{"compound": "AlAuB₄", "space_group": "P6/mmm", "method": "mBEEF", "volume of the conventional unit cell [Å³]": 55.95, "number of formula units Z": 1}
{"compound": "Pt", "space_group": "R3̄m", "method": "PET-OMAD-S (machine-learned potential)", "volume of the conventional unit cell (hexagonal axes, 9 atoms) [Å³]": 135.6}
{"compound": "GeSi₃O₈", "space_group": "C2", "method": "rigid-ion Morse (force field)", "volume of the conventional unit cell [Å³]": 347.6, "number of atoms in the cell": 24}
{"compound": "TiSi4C5", "space_group": "P3m1", "method": "GGA-PBEsol", "volume of the conventional unit cell [Å³]": 108.4, "number of atoms in the cell": 10}